Within r2SCAN meta-GGA, SrIr2In2 (space group #139) is found to have a mean atomic volume of 22.5 Å^3/atom.